Compound, Space group, System, Method, Result
gallium zinc germanide GaZn2Ge, R3m, in the unit cell of GaAl2Ge, PBEsol, density of states N(E) averaged over approximately E_F ± 0.2 eV 0.400 states/eV per atom; ⟨v_F⟩ 10.81 10⁵ m/s; direction-averaged Drude plasma frequency 8.699 eV; free-carrier plasma energy in the ab plane 7.897 eV; intraband plasma energy for polarisation parallel to the c axis 10.11 eV; ρ_0λ averaged over transport directions 7.785 10⁻¹⁶ Ω m²
silver scandium tungsten oxide AgScW2O8, C2/c, for T = 300 K, r2SCAN, median velocity of phonons carrying heat along the best-conducting direction 2.0 km/s; median τ of heat-carrying phonons along the κ_max direction 8.9 ps
potassium uranium tantalum sulfide KUTaS6, P312, -, r²SCAN+rVV10, main component V_zz of the EFG tensor at K -0.65 ×10²¹ V/m²; EFG asymmetry parameter η at the K site 0.00; abs(C_Q) for K 0.947 MHz; highest K NQR frequency 0.473 MHz; main component V_zz of the EFG tensor at U -5.74 ×10²¹ V/m²; EFG asymmetry parameter η at the U site 0.00
potassium silver nickel fluoride K3AgNi2F9, C2/m, -, HSE06, theoretical bandgap energy 2.01 eV